Computed values

Compound, Symmetry, Case, Method, Result
Cu3PS4, P-43m, -, HSE06, calculated band gap Eg 0.80 eV
(010) AlYN2 surface, Pna2_1, 10.5 Å film, mBEEF, VBM depth below vacuum 4.17 eV
BeBr2, Ibam, mobile holes (h⁺), HSE06+SOC, thermopower S with 1e+18 carriers/cm³ at 300 K 651 μV K⁻¹; thermopower S with 1e+19 carriers/cm³ at 300 K 456 μV K⁻¹; thermopower S with 1e+20 carriers/cm³ at 300 K 279 μV K⁻¹; thermopower S with 1e+21 carriers/cm³ at 300 K 140 μV K⁻¹
Fe31Si12, P321, -, r²SCAN, formation enthalpy -0.16 eV atom⁻¹